Calculated properties

## Zr3Ru2Ir (P4/mmm)
r2SCAN results
volume-normalised absorption cross-section of a small spherical particle in water over 400–700 nm: 12 μm²/μm³
volume-normalised absorption cross-section of a small spherical particle in water over 700–1350 nm: 5.5 μm²/μm³

## In3TeSe3 (R-3)
r2SCAN+rVV10 results
volume-normalised absorption cross-section of a small spherical particle in water over 400–700 nm: 10 μm²/μm³
volume-normalised absorption cross-section of a small spherical particle in water over 700–1350 nm: 8.2 μm²/μm³

## Sr3Pd2Sn3 (Cmcm)
r2SCAN results
volume-normalised absorption cross-section of a small spherical particle in water over 400–700 nm: 25 μm²/μm³
volume-normalised absorption cross-section of a small spherical particle in water over 700–1350 nm: 8.4 μm²/μm³

## NiBi4 (P4/nbm)
r2SCAN+rVV10 results
volume-normalised absorption cross-section of a small spherical particle in water over 400–700 nm: 10 μm²/μm³
volume-normalised absorption cross-section of a small spherical particle in water over 700–1350 nm: 3.0 μm²/μm³

## Ba2Rh2Ga3 (C2/m)
r2SCAN results
volume-normalised absorption cross-section of a small spherical particle in water over 400–700 nm: 19 μm²/μm³
volume-normalised absorption cross-section of a small spherical particle in water over 700–1350 nm: 6.7 μm²/μm³

## Sc6RhBi2 (P-62m)
r2SCAN results
volume-normalised absorption cross-section of a small spherical particle in water over 400–700 nm: 14 μm²/μm³
volume-normalised absorption cross-section of a small spherical particle in water over 700–1350 nm: 6.8 μm²/μm³

## Au2SnTe3 (Imm2)
r2SCAN+rVV10 results
volume-normalised absorption cross-section of a small spherical particle in water over 400–700 nm: 12 μm²/μm³
volume-normalised absorption cross-section of a small spherical particle in water over 700–1350 nm: 6.8 μm²/μm³

## WB4 (P63/mmc)
r2SCAN results
volume-normalised absorption cross-section of a small spherical particle in water over 400–700 nm: 12 μm²/μm³
volume-normalised absorption cross-section of a small spherical particle in water over 700–1350 nm: 3.4 μm²/μm³